When famatinite-type Cu3SbSe4 is calculated with r2SCAN meta-GGA, the direction-averaged coefficient of linear thermal expansion (CLTE) at 300 K is 11.0 ×10⁻⁶ K⁻¹, the mean CLTE, 300 K to 1000 K is 11.8 ×10⁻⁶ K⁻¹, the full-QHA average linear expansion coefficient α at 300 K is 11.8 ×10⁻⁶ K⁻¹, the electronic part of the thermal expansion is 0.3 ×10⁻⁶ K⁻¹, the average Gruneisen parameter at 300 K is 1.19 and the thermal pressure slope αV·KT at 300 K is 2.1 MPa/K. As measured, it has a linear thermal expansion coefficient of 12.4 10⁻⁶/K (300 K).

When BaSi4O9 (P321) is calculated with r2SCAN meta-GGA, the direction-averaged coefficient of linear thermal expansion (CLTE) at 300 K is 4.7 ×10⁻⁶ K⁻¹, the mean CLTE, 300 K to 1000 K is 6.1 ×10⁻⁶ K⁻¹, the full-QHA average linear expansion coefficient α at 300 K is 4.7 ×10⁻⁶ K⁻¹, the average Gruneisen parameter at 300 K is 0.77, the thermal pressure slope αV·KT at 300 K is 1.7 MPa/K and the ΔVZP/V_static is 0.69 % of volume.

When CuAu-ordered CuInS2 (P-4m2) is calculated with r2SCAN meta-GGA, the direction-averaged coefficient of linear thermal expansion (CLTE) at 300 K is 9.0 ×10⁻⁶ K⁻¹, the mean CLTE, 300 K to 1000 K is 9.8 ×10⁻⁶ K⁻¹, the full-QHA average linear expansion coefficient α at 300 K is 9.4 ×10⁻⁶ K⁻¹, the average Gruneisen parameter at 300 K is 1.10, the thermal pressure slope αV·KT at 300 K is 2.0 MPa/K and the ΔVZP/V_static is 0.55 % of volume.

We ran r2SCAN meta-GGA on InGaN2 (I-42d) and found that its direction-averaged coefficient of linear thermal expansion (CLTE) at 300 K is 3.9 ×10⁻⁶ K⁻¹, its mean CLTE, 300 K to 1000 K is 5.4 ×10⁻⁶ K⁻¹, its full-QHA average linear expansion coefficient α at 300 K is 4.0 ×10⁻⁶ K⁻¹, its average Gruneisen parameter at 300 K is 0.83, its thermal pressure slope αV·KT at 300 K is 1.9 MPa/K and its ΔVZP/V_static is 0.64 % of volume.